## ordered BiSc0.5In1.5N3 [C2]
r2SCAN meta-GGA results
unit cell volume (24 atoms): 334.8 Å³
volume per atom: 13.95 Å³

## Fe2RuNi2 [R-3m]
MACE-MPA-0 (machine-learned potential) results
unit cell volume (hexagonal axes, Z = 3): 182.7 Å³

## rhombohedral ZnIn2S4 [R3m]
SevenNet-l3i5+D3(BJ) (machine-learned potential) results
unit cell volume (hexagonal axes): 480.7 Å³
number of formula units Z: 3

## ordered In0.6Ga0.4P0.2Sb0.8 [R3m]
GGA-PBEsol results
unit cell volume (hexagonal axes): 913.1 Å³
number of atoms in the cell: 30

## Y3InS6 [Cmc21]
SevenNet-0 (machine-learned potential) results
unit cell volume (40 atoms): 960.5 Å³
volume per atom: 24.01 Å³

## In3Al2GaN6 [C2/m]
r2SCAN meta-GGA results
unit cell volume (Z = 2): 254.7 Å³

## WTiMo2Te8 [P3m1]
rev-vdW-DF2 results
unit cell volume (12 atoms): 309.0 Å³

## Ca2HfZrO6 [R3]
r2SCAN meta-GGA results
unit cell volume (hexagonal axes): 406.8 Å³
number of formula units Z: 3
volume per atom: 13.56 Å³

## LaRuGe [P4/nmm]
r2SCAN meta-GGA results
unit cell volume (Z = 2): 133.2 Å³
volume per atom: 22.20 Å³

## La4Ru2Ag [P1]
r2SCAN meta-GGA results
unit cell volume (14 atoms): 393.4 Å³

## FrCu3S2 [P-3m1]
r²SCAN+SOC results
unit cell volume (Z = 1): 169.7 Å³

## MnFe3 [C2/m]
GGA-PBE results
unit cell volume (Z = 2): 87.37 Å³

## BaPb2Sc4O9 [R-3m]
MACE-MPA-0 (machine-learned potential) results
unit cell volume (hexagonal axes, Z = 3): 698.5 Å³

## HfSiS [P4/nmm]
GGA-PBE results
unit cell volume (6 atoms): 99.78 Å³

## SrMgCu2 [R-3m]
BEEF-vdW results
unit cell volume (hexagonal axes): 285.2 Å³
number of formula units Z: 3

## ordered Si0.5Ge0.5 [Ama2]
PET-MAD-S 1.6 (machine-learned potential) results
unit cell volume: 342.3 Å³
number of atoms in the cell: 16
volume per atom: 21.39 Å³

## Ca4RuIrRh2N4 [Fmmm]
r²SCAN+SOC results
unit cell volume: 760.3 Å³
number of atoms in the cell: 48

## Ca3Sc2Os [P4/mmm]
r2SCAN meta-GGA results
unit cell volume (6 atoms): 171.6 Å³

## Li2ZnBr2Cl2 [Cmm2]
SG4 results
unit cell volume (14 atoms): 351.6 Å³

## Pd13Sn2 [P-1]
r2SCAN meta-GGA results
unit cell volume: 232.3 Å³
number of atoms in the cell: 15
volume per atom: 15.49 Å³

## TiW8 [I4/mmm]
SevenNet-0 (machine-learned potential) results
unit cell volume: 292.5 Å³
number of formula units Z: 2

## PtCu [P-6m2]
r2SCAN meta-GGA results
unit cell volume (2 atoms): 27.40 Å³

## TlAlPAs [Pmm2]
DFT-LDA results
unit cell volume: 97.03 Å³
number of atoms in the cell: 4
volume per atom: 24.26 Å³

## HfIrCuAl [F-43m]
HISS results
unit cell volume: 243.9 Å³
number of formula units Z: 4